Computed values

[r2SCAN+rVV10] TiAl3(101)/Ca2SnO4(010) interface (remark: this method failed a lab check: work of separation): interface separation energy = 3.28 J/m^2
[r2SCAN+rVV10] P-6m2 MoP(0001) on Fdd2 Y3Ge5(010): interface separation energy = 3.41 J/m^2, shortest interfacial contact distance = 2.53 Å, V_CPD = 0.21 eV
[r2SCAN+rVV10] Ta3Al2C(110)/Mg2Sn(110) interface (remark: this method failed a lab check: work of separation): interface separation energy = 2.10 J/m^2
[r2SCAN+rVV10] Ia-3 Sc2O3(110) on F-43m BeTe(110): interface separation energy = 0.673 J/m^2, shortest interfacial contact distance = 1.49 Å, interface dipole Δ = -1.36 eV
[r2SCAN+rVV10] Cu(111) bonded to Ta2C(0001): work of interfacial separation per unit area = 4.48 J/m^2, Wad (capped at 2γ_metal) = 3.71 J/m^2, contact angle θ = 0 deg, equilibrium interface separation deq = 2.16 Å
[r2SCAN+rVV10] IrO2(110)/hexagonal YSi2(10-10) interface: interface separation energy = 3.48 J/m^2, shortest interfacial contact distance = 1.71 Å, V_CPD = 1.46 eV
[r2SCAN+rVV10] Nb21S8(110)/Th(100) interface: interface separation energy = 3.02 J/m^2, shortest interfacial contact distance = 2.63 Å, V_CPD = 0.0102 eV
[r2SCAN+rVV10] Pt2Si(112)/WO3(001) interface (remark: this method failed a lab check: work of separation): interface separation energy = 0.64 J/m^2
[r2SCAN+rVV10] SbI3(10-11)/Zr3GeO8(001) interface: interface separation energy = 0.315 J/m^2, shortest interfacial contact distance = 2.24 Å, interface dipole Δ = 0.115 eV
[r2SCAN+rVV10] PdS2(001)/Si(100) interface: interface separation energy = 0.869 J/m^2, shortest interfacial contact distance = 2.47 Å, interface dipole Δ = -0.168 eV
[r2SCAN+rVV10] Hf(0001) on HfSiO4(100) (zircon structure) (remark: this method failed its lab check): work of interfacial separation per unit area = 1.83 J/m^2, Wad (capped at 2γ_metal) = 1.83 J/m^2, contact angle θ = 99 deg
[r2SCAN+rVV10] AlAs(110)/InGaP2(112) [zincblende (110)] interface, fit 4: interface separation work (W_sep) = 1.05 J/m^2, shortest interfacial contact distance = 2.34 Å, interface dipole Δ = -0.01 eV
[r2SCAN+rVV10] TaB2(0001)/LaRh2(111) interface: interface separation energy = 4.14 J/m^2, shortest interfacial contact distance = 2.24 Å, V_CPD = 3.25 eV
[r2SCAN+rVV10] Ta(110) bonded to baddeleyite-structured ZrO2(001) (remark: this method failed a lab check: a work of adhesion's change between two substrates): work of interfacial separation per unit area = 2.56 J/m^2, Wad (capped at 2γ_metal) = 2.56 J/m^2, contact angle θ = 96 deg
[r2SCAN+rVV10] rhombohedral InSe(0001)/SrWO4(112) interface: interface separation energy = 0.311 J/m^2, shortest interfacial contact distance = 2.89 Å, interface dipole Δ = -0.141 eV
[r2SCAN+rVV10] Al3Sc(111) bonded to TaB(111): work of interfacial separation per unit area = 3.28 J/m^2, Wad (capped at 2γ_metal) = 3.00 J/m^2, contact angle θ = 0 deg, equilibrium interface separation deq = 1.91 Å